When trigonal ordered SrAl₀.₂₅In₀.₇₅Sn (space group P3m1) is calculated with r²SCAN, the cell volume V (12 atoms) is 370.9 Å³.
When hexagonal Sc₂Co₃Ir₃B₄ (space group P6/mmm) is calculated with GGA-PBEsol, the conventional cell volume (12 atoms) is 138.2 Å³ and the volume per atom is 11.52 Å³.
We ran PET-OMAD-S (machine-learned potential) on rhombohedral In₂Ga₃P₅ (space group R3m) and found that its unit cell volume (hexagonal axes) is 666.2 Å³, its number of formula units Z is 3 and its volume per atom is 22.21 Å³.
We ran rMS-RPBEl on InAlSe3 (space group Cc) and found that its cell volume is 588.2 Å³ and its number of atoms in the cell is 20.
When monoclinic YICl₂ (space group C2/m) is calculated with r2SCAN+rVV10, the unit cell volume (16 atoms) is 548.8 Å³.
We ran GGA-PBE on trigonal In₂CO (space group P3m1) and found that its cell volume V (4 atoms) is 67.88 Å³ and its volume per atom is 16.97 Å³.
When orthorhombic Ga₅AlSb₆ (space group C222) is calculated with MACE-MPA-0+D3(BJ) (machine-learned potential), the unit cell volume (24 atoms) is 689.5 Å³.
When orthorhombic AgPdMoCl₆ (space group P2₁2₁2) is calculated with r2SCAN+U+rVV10, the unit cell volume is 402.3 Å³ and the number of formula units Z is 2.
When triclinic Be₂SnPbPAs₃ (space group P1) is calculated with GGA-PBEsol, the unit cell volume (8 atoms) is 174.3 Å³.
When Mn2IrGe (space group P4/mmm) is calculated with PET-OMat-S (machine-learned potential), the unit-cell volume is 53.62 Å³ and the number of formula units Z is 1.
When In2AsSb (space group R3m) is calculated with GGA-PBEsol, the volume of the conventional unit cell (hexagonal axes) is 753.7 Å³ and the number of formula units Z is 6.
When NiAs-type MnSb (space group P63/mmc) is calculated with GGA-PBE, the unit cell volume is 81.27 Å³, the number of atoms in the cell is 4 and the volume per atom is 20.32 Å³.